First-principles data

cubic double perovskite Sr₂AlNbO₆, gallium at the aluminum position, 1 of 4 replaced / MS-B86bl (remark: doubtful: it includes the strain energy of another functional's geometry) / ΔE_sub 3.3 eV
Ga3 La10 Te3 (P6̄2m, #189) / r2SCAN / V/N 32 Å³ per atom
Nb4GeC2 (Cmcm) / r2SCAN / minimum niobium–carbon bond distance d_min 2.16 Å / minimum niobium–germanium bond distance d_min 2.57 Å
Hf1 Li3 S6 Sc2 (C2/m, #12) / r2SCAN / electric field gradient (EFG) V_zz at scandium nuclei -0.41 ×10²¹ V/m² / Sc quadrupolar asymmetry parameter η_Q 0.08 / Sc quadrupolar coupling constant C_Q (absolute value) 2.18 MHz / highest zero-field quadrupole resonance frequency of the Sc nuclei 0.466 MHz / electric field gradient (EFG) V_zz at hafnium nuclei -2.84 ×10²¹ V/m² / Hf quadrupolar asymmetry parameter η_Q 0.02
monolayer h-BN on NbC(100) / r²SCAN+rVV10 with HSE06 band edges / n-SBH 2.144 eV / p-SBH 3.477 eV
Ba3 N2 O1 Zn1 (P4/mmm, #123), oxygen-on-nitrogen antisite defect / r²SCAN with HSE06 band edges (remark: further charges may be stable) / (0/+) level relative to the valence band maximum 1.29 eV / (0/+) level's depth below the conduction band minimum 0.00 eV
MgCd2SnO4 (Imm2), at 20 GPa / r2SCAN / average DOS within approximately ±0.2 eV of the Fermi level 0.084 states/eV per atom
cubic Tl₂O₃, non-spin-polarized / r²SCANh / computed lowest direct bandgap 0.17 eV / crystallographic density D_x 10.35 g cm⁻³ [lab value: Tl2O3 (Ia-3): band gap = 1.4 eV, density = 9.65 g/cm³ (288 to 298 K, brown form)]